At the r2SCAN level, hexagonal Nb₃Zr₆C₂N₇ (P6̄m2) shows a modulus of elasticity in shear of 175 GPa and a Young's modulus of 432 GPa.
According to r2SCAN+rVV10, Ir (001) on Hf-terminated orthorhombic perovskite-type SrHfO₃ (101) (remark: this method failed a lab check: a work of adhesion's change between two substrates) has a work of separation W_sep of 1.97 J/m2, an adhesion energy Wad (capped at twice the metal's surface energy) of 1.97 J/m2 and an equilibrium contact angle of 116 °.
At the r2SCAN+U level, trigonal Nb₂Ni₄O₉ (P3̄c1) shows a modulus of elasticity in shear of 71 GPa and a Young's modulus of 188 GPa.
At the r2SCAN level, cubic SnNiNb (F4̄3m) shows a formation energy from the elements of -0.19 eV atom⁻¹.
At the RPA+ on HSE06's orbitals level, diffusion of interstitial copper in CaF₂ (calcium fluoride) (fluorite-type, charge state +2, unpaired electrons: 1) (remark: r2SCAN's value in the smaller cell, where this and the later corrections are taken, differs from the larger cell's by 0.23 eV; this method missed its lab check) shows a migration energy Em for 3D transport of 2.16 eV.
According to r2SCAN, trigonal Al₂ZnAu₂La (P3̄m1) has an occupation n_5d per La atom of 2.2, a lanthanum 5d band centre (filled states only, Fermi level at zero) of -2.18 eV, an occupation n_4f per La atom of 0.1, a lanthanum 4f band centre (filled states only, Fermi level at zero) of -2.07 eV, an occupation n_5d per Au atom of 9.6 and a gold 5d band centre (filled states only, Fermi level at zero) of -5.60 eV.
At the r2SCAN+rVV10 level, monoclinic OsPr₆Cs₄I₁₃ (C2/m) shows a modulus of elasticity in shear of 8.1 GPa, a Young's modulus of 21.2 GPa, a Poisson ratio of 0.30, a theoretical density of 5.02 g cm⁻³, a bulk modulus of 17.7 GPa and a Ranganathan–Ostoja-Starzewski anisotropy index of 0.56.
At the r2SCAN level, hexagonal YCsO₂ (P6₃/mmc) shows a wavenumber of the lowest-lying optical phonon at the Brillouin zone centre (negative if imaginary) of 45.09 1/cm, a directionally averaged lattice thermal conductivity κL at room temperature of 7.796 W/m·K, a lattice contribution to the thermal conductivity normal to the c axis at room temperature of 8.610 W/m·K, a phonon thermal conductivity along the c-axis at room temperature of 6.168 W/m·K and an average lattice thermal conductivity of the isotopically pure crystal at room temperature of 7.798 W/m·K.
According to r2SCAN+rVV10, a (101̄) slab of monoclinic Cu₂TeSe₂ (C2/m) (remark: perhaps lowered by a distortion) has a specific surface energy of 0.17 J/m2.
At the r2SCAN level, rhombohedral VGa₃O₇ (R3m) shows a Ga-projected mean phonon frequency of 236 1/cm, a V-projected mean phonon frequency of 440 1/cm and an O-projected mean phonon frequency of 461 1/cm.
According to r2SCAN, ZrWCr (Imma) has an average volume per atom of 17.1 Å³ per atom.
At the r2SCAN with spin–orbit coupling level, La4O4Se2S (Amm2) shows a thermopower S (undoped, a direction, 900 K) of -803 uV/K and an undoped b-axis Seebeck coefficient at 900 K of 692 uV/K.
At the MACE-MPA-0 (machine-learned potential) level, monoclinic Pb₃STe₂ (C2/m) shows an arithmetic mean of the Voigt and Reuss shear moduli of 21.28 GPa, an E_Hill of 54.34 GPa, an isotropic Poisson ratio (VRH) of 0.277, a longitudinal wave velocity of the polycrystalline aggregate of 2.991 km/s, a transverse elastic wave velocity in the polycrystal of 1.662 km/s and a ΘD (elastic) of 172.4 K.
According to r2SCAN+rVV10, tetragonal Bi₄ZnAg₃Ba₂ (P4̄m2) has an unscreened Drude plasma frequency ħω_p of 3.83 eV, a smallest principal Drude plasma energy ħω_p of 0.57 eV, a lowest plasmon energy ħω_pl of 10.79 eV, a solar absorptance at zero transmittance of 48 %, a daylight transmittance of a 10 nm film of 24 % and a spectral width of the hyperbolic regime of 0.68 eV.
At the r2SCAN level, hexagonal CrNbSi (P6̄2m) shows a single-axis rms displacement u_rms (Nb, 0 K) of 0.033 Å, a single-axis rms displacement u_rms (Cr, 0 K) of 0.040 Å and a single-axis rms displacement u_rms (Si, 0 K) of 0.045 Å.
According to rev-vdW-DF2, rhombohedral Sc₄Se₃Te₃ (R3̄m) (+1.5% biaxial strain in the (0001) plane) has an average volume per atom of 27.2 Å³ per atom.
At the r2SCAN level, a (110) slab of cubic Pt₂Er (Fd3̄m) shows a specific surface energy of 1.54 J/m2.
According to r2SCAN, hexagonal CdZnLa (P6₃/mmc) has a theoretical density of 7.033 g cm⁻³, an average nearest-neighbor distance of 2.983 Å, a lattice parameter a of 4.850 Å, a c of 7.342 Å, an average bond length from Cd to its 3 closest atoms of 2.800 Å and an average bond length from Zn to its 3 closest atoms of 2.800 Å.
At the r2SCAN+U level, cubic TaURb₂O₆ (Fm3̄m) shows a magnitude of ms(U) with SOC of 0.85 μB.
At the r2SCAN+rVV10 level, monoclinic C₁₂H₈N₂O₆U (Cc) shows a magnetization M of 0.00 μ_B/atom.
According to r2SCAN, rhombohedral ZnCd₅SSe₅ (R3) (+1% biaxial strain in the (0001) plane, other dimensions held) has a wavenumber of the lowest-lying optical phonon at the Brillouin zone centre (negative if imaginary) of 38.67 1/cm.
At the r2SCAN level, orthorhombic Al₃PtLa (Pnma) shows a mean Bader atomic volume of lanthanum of 23.5 Å^3, a mean Bader atomic volume of platinum of 37.0 Å^3 and a mean Bader atomic volume of aluminum of 13.5 Å^3.
At the PBEsol level, orthorhombic CaSrBa₂P₂O (Cmcm) shows a conduction-band effective mass of 0.18 m₀.
According to r2SCAN, tetragonal HoBiAs₂O₈ (I4̄m2) has a conduction-band density-of-states effective mass of 1.0 m₀, a conduction-band effective DOS at room temperature of 2.6e+19 cm^-3, a spacing of the two lowest CBs of 1.58 eV, an effective mass (holes) of 0.73 m₀, a density of states effective mass of holes of 1.7 m₀ and a VB effective density of states at room temperature of 5.7e+19 cm^-3.